orthorhombic NiPt2 (space group Cmcm, orthorhombic) / DFT (r2SCAN) / energy above the convex hull 28 meV/atom / energy of cohesion 5.44 eV/atom / N(E_F) 0.97 per eV per atom / γ_bare 6.84 mJ/(mol K²) / ρ 17.81 g/cc / formation energy E_f calculated with spin–orbit coupling (SOC) -0.087 eV/atom
monoclinic Cs2KCu2Br6 (space group C2/m, monoclinic) / r2SCAN+rVV10 / energy above the convex hull 51 meV/atom / energy of cohesion 3.05 eV/atom / N(E_F) 0.43 per eV per atom / γ_bare 11.2 mJ/(mol K²) / ρ 3.86 g/cc
Hf2WAl3 (space group R-3m) / DFT (r2SCAN) / energy above the convex hull 23 meV/atom / energy of cohesion 5.65 eV/atom / N(E_F) 0.56 per eV per atom / γ_bare 7.92 mJ/(mol K²) / ρ 9.88 g/cc / formation energy E_f calculated with spin–orbit coupling (SOC) -0.404 eV/atom
monoclinic BaLa4Te5 (space group C2/m, monoclinic) / r2SCAN+rVV10 / energy above the convex hull 22 meV/atom / energy of cohesion 5.04 eV/atom / N(E_F) 0.60 per eV per atom / γ_bare 14.0 mJ/(mol K²) / ρ 6.28 g/cc / formation energy E_f calculated with spin–orbit coupling (SOC) -1.868 eV/atom
trigonal LaIrBr (space group P-3m1, trigonal) / r2SCAN+rVV10 / energy above the convex hull 12 meV/atom / energy of cohesion 5.89 eV/atom / N(E_F) 0.23 per eV per atom / γ_bare 1.62 mJ/(mol K²) / ρ 7.89 g/cc / formation energy E_f calculated with spin–orbit coupling (SOC) -1.449 eV/atom
tetragonal W4Mo5Cr (space group P4/mmm, tetragonal) / DFT (r2SCAN) / energy above the convex hull 61 meV/atom / energy of cohesion 6.30 eV/atom / N(E_F) 0.52 per eV per atom / γ_bare 12.3 mJ/(mol K²) / ρ 13.69 g/cc / formation energy E_f calculated with spin–orbit coupling (SOC) 0.061 eV/atom
tetragonal LiNpAsO (space group P4/nmm, tetragonal) / DFT (r2SCAN) / energy above the convex hull 0.0 meV/atom / energy of cohesion 4.96 eV/atom / N(E_F) 0.06 per eV per atom / γ_bare 0.52 mJ/(mol K²) / ρ 8.36 g/cc / formation energy E_f calculated with spin–orbit coupling (SOC) -2.037 eV/atom
TaMo3 (space group P4/nmm) / DFT (r2SCAN) / energy above the convex hull 0.0 meV/atom / energy of cohesion 6.35 eV/atom / N(E_F) 0.36 per eV per atom / γ_bare 3.40 mJ/(mol K²) / ρ 12.04 g/cc / formation energy E_f calculated with spin–orbit coupling (SOC) -0.144 eV/atom
hexagonal Hf3Sn (space group P63/mmc, hexagonal) / DFT (r2SCAN) / energy above the convex hull 36 meV/atom / energy of cohesion 5.84 eV/atom / N(E_F) 0.68 per eV per atom / γ_bare 6.40 mJ/(mol K²) / ρ 12.65 g/cc / formation energy E_f calculated with spin–orbit coupling (SOC) -0.253 eV/atom
rhombohedral Sc4Ni2PtCu (space group R-3m, rhombohedral) / DFT (r2SCAN) / energy above the convex hull 9 meV/atom / energy of cohesion 5.02 eV/atom / N(E_F) 0.55 per eV per atom / γ_bare 10.48 mJ/(mol K²) / ρ 7.01 g/cc / formation energy E_f calculated with spin–orbit coupling (SOC) -0.641 eV/atom
HfMnAl (space group Amm2) / DFT (r2SCAN) / energy above the convex hull 1 meV/atom / energy of cohesion 4.78 eV/atom / N(E_F) 0.61 per eV per atom / γ_bare 4.29 mJ/(mol K²) / ρ 8.69 g/cc / formation energy E_f calculated with spin–orbit coupling (SOC) -0.391 eV/atom
hexagonal SrPdP (space group P63/mmc, hexagonal) / DFT (r2SCAN) / energy above the convex hull 0.0 meV/atom / energy of cohesion 4.21 eV/atom / N(E_F) 0.46 per eV per atom / γ_bare 3.24 mJ/(mol K²) / ρ 5.65 g/cc
AgTaS3 (space group Cmcm) / DFT (r2SCAN) / energy above the convex hull 11 meV/atom / energy of cohesion 4.74 eV/atom / N(E_F) 0.012 per eV per atom / γ_bare 0.15 mJ/(mol K²) / ρ 6.86 g/cc / formation energy E_f calculated with spin–orbit coupling (SOC) -0.794 eV/atom [experiment: AgTaS3 (phase not stated): density 6.82 g/cm³ (orthorhombic, layered)]
orthorhombic Y2IrB6 (space group Pbam, orthorhombic) / DFT (r2SCAN) / energy above the convex hull 38 meV/atom / energy of cohesion 6.52 eV/atom / N(E_F) 0.26 per eV per atom / γ_bare 5.49 mJ/(mol K²) / ρ 7.47 g/cc / formation energy E_f calculated with spin–orbit coupling (SOC) -0.687 eV/atom
monoclinic Sc2Ru2C3 (space group C2/m, monoclinic) / DFT (r2SCAN) / energy above the convex hull 57 meV/atom / energy of cohesion 6.60 eV/atom / N(E_F) 0.46 per eV per atom / γ_bare 7.56 mJ/(mol K²) / ρ 6.20 g/cc
trigonal Y2Sc3S4 (space group P-3m1, trigonal) / DFT (r2SCAN) / energy above the convex hull 33 meV/atom / energy of cohesion 5.49 eV/atom / N(E_F) 0.65 per eV per atom / γ_bare 13.86 mJ/(mol K²) / ρ 3.99 g/cc
SrAg2Sn2 (space group P4/nmm) / DFT (r2SCAN) / energy above the convex hull 21 meV/atom / energy of cohesion 3.17 eV/atom / N(E_F) 0.39 per eV per atom / γ_bare 4.65 mJ/(mol K²) / ρ 7.04 g/cc / formation energy E_f calculated with spin–orbit coupling (SOC) -0.360 eV/atom
monoclinic V2RuGe (space group P21/m, monoclinic) / DFT (r2SCAN) / energy above the convex hull 84 meV/atom / energy of cohesion 5.25 eV/atom / N(E_F) 0.67 per eV per atom / γ_bare 6.36 mJ/(mol K²) / ρ 8.60 g/cc
V4RuIr3 (space group Pmc21) / DFT (r2SCAN) / energy above the convex hull 0.0 meV/atom / energy of cohesion 6.34 eV/atom / N(E_F) 0.36 per eV per atom / γ_bare 6.80 mJ/(mol K²) / ρ 13.44 g/cc / formation energy E_f calculated with spin–orbit coupling (SOC) -0.540 eV/atom
tetragonal CaLaMg2Ni (space group P4/mmm, tetragonal) / DFT (r2SCAN) / energy above the convex hull 56 meV/atom / energy of cohesion 2.95 eV/atom / N(E_F) 0.51 per eV per atom / γ_bare 6.00 mJ/(mol K²) / ρ 3.47 g/cc
Cs3RbCd2F9 (space group P-3m1) / DFT (r2SCAN) / energy above the convex hull 20 meV/atom / energy of cohesion 3.45 eV/atom / N(E_F) 0.28 per eV per atom / γ_bare 9.8 mJ/(mol K²) / ρ 4.88 g/cc
monoclinic HfTi2Ni3PdAs4 (space group Pm, monoclinic) / DFT (r2SCAN) / energy above the convex hull 30 meV/atom / energy of cohesion 4.87 eV/atom / N(E_F) 0.17 per eV per atom / γ_bare 4.4 mJ/(mol K²) / ρ 8.38 g/cc / formation energy E_f calculated with spin–orbit coupling (SOC) -0.755 eV/atom
cubic TaW2Mo (space group F-43m, cubic) / DFT (r2SCAN) / energy above the convex hull 11 meV/atom / energy of cohesion 7.50 eV/atom / N(E_F) 0.44 per eV per atom / γ_bare 4.12 mJ/(mol K²) / ρ 16.48 g/cc / formation energy E_f calculated with spin–orbit coupling (SOC) -0.112 eV/atom
tetragonal Y2Pd2Pt4Si (space group I4/mmm, tetragonal) / DFT (r2SCAN) / energy above the convex hull 72 meV/atom / energy of cohesion 5.90 eV/atom / N(E_F) 0.41 per eV per atom / γ_bare 8.64 mJ/(mol K²) / ρ 12.49 g/cc / formation energy E_f calculated with spin–orbit coupling (SOC) -0.995 eV/atom